Computed values

DFT-r2SCAN gives YAs2P3 (space group P21/m, monoclinic) a unit cell volume (12 atoms) of 264.6 Å³.

DFT (LDA) gives Hf4Ta4TeSe3 (space group I4mm) a unit-cell volume of 469.0 Å³ and a number of atoms in the cell of 24.

DFT-r2SCAN predicts that TiGe2O6 (space group C2, monoclinic) has a conventional cell volume of 271.5 Å³ and a number of atoms in the cell of 18.

MACE-MPA-0+D3(BJ) (machine-learned potential) predicts that SnGeO4 (space group Pmmm, orthorhombic) has a cell volume V of 132.7 Å³, a number of formula units Z of 2 and a volume per atom of 11.06 Å³.

r2SCAN+rVV10 predicts that Ni5Au (space group P4/mmm) has a unit-cell volume of 69.95 Å³, a number of atoms in the cell of 6 and a volume per atom of 11.66 Å³.

SevenNet-0 (machine-learned potential) gives lutetium nickel arsenide (LuNi4As2) (space group P42/mnm, tetragonal) a conventional cell volume of 194.3 Å³ and a number of formula units Z of 2.

r2SCAN+U predicts that manganese oxide (MnO2) (space group Pbcn, orthorhombic) has a conventional cell volume (12 atoms) of 109.4 Å³.

HSE12s gives europium magnesium copper phosphide (Eu3Mg2Cu2P4) (space group P-3m1, trigonal) a conventional cell volume of 237.3 Å³ and a number of atoms in the cell of 11.

DFT (LDA) gives cesium aluminum oxide (CsAlO2) (space group I41/amd, tetragonal) a cell volume of 259.0 Å³, a number of atoms in the cell of 16 and a volume per atom of 16.19 Å³.

PET-MAD-S 1.6 (machine-learned potential) gives ordered Hf0.5Ti0.5N (space group P4/mmm, tetragonal) a conventional cell volume (4 atoms) of 42.83 Å³.

PET-OMAD-S (machine-learned potential) gives MgSiO3 ilmenite a unit cell volume (hexagonal axes) of 265.5 Å³ and a number of atoms in the cell of 30.

r2SCANh predicts that LiBO2 (space group C2, monoclinic) has a unit cell volume (Z = 4) of 147.2 Å³ and a volume per atom of 9.200 Å³.